Simulation summary

At the r2SCAN meta-GGA level, LaInGe [#63] shows a quadrupole coupling size (In) of 222 MHz, a highest NQR line (In) of 36.6 MHz, a field gradient Vzz (Ge) of 9.12 ×10²¹ V/m², a field gradient's asymmetry (Ge) of 0.74, a quadrupole coupling size (Ge) of 43.2 MHz and a highest NQR line (Ge) of 6.87 MHz.
According to r2SCAN+rVV10 shifted to the HSE06 gap, LiTlSr<sub>2</sub>Br<sub>6</sub> [#146] has a refractive index at long wavelengths of 1.82, an electronic permittivity of 3.31, a refractive index at 589 nm of 1.86, a birefringence at long wavelengths of 0.018, a birefringence at 589 nm of 0.019 and a Abbe number of 27.